Computed values

compound	symmetry	method	result
MoPd3	Pmm2	r2SCAN+rVV10	volume of the conventional unit cell 58.94 Å³; number of formula units Z 1
ScTiCu4Ga2	P4/mmm	DFT-PBEsol	volume of the conventional unit cell 114.3 Å³; number of atoms in the cell 8; volume per atom 14.29 Å³
KTiSSe	Pmm2	DFT-PBE	volume of the conventional unit cell 122.9 Å³; number of atoms in the cell 4
Ni8In3Bi	P-6m2	SevenNet-0 (machine-learned potential)	volume of the conventional unit cell 173.5 Å³; number of atoms in the cell 12
TiPtTe4	P2/m	DFT (LDA)	volume of the conventional unit cell (Z = 1) 152.9 Å³
BaMgBiH	P4/nmm	DFT (r2SCAN)	volume of the conventional unit cell 213.9 Å³; number of formula units Z 2; volume per atom 26.73 Å³
ZnHgSTe	R3m	Stillinger-Weber (force field)	volume of the conventional unit cell (hexagonal axes) 319.2 Å³; number of atoms in the cell 12
1T-ZrSe2	P-3m1	r2SCAN0	volume of the conventional unit cell (Z = 1) 80.61 Å³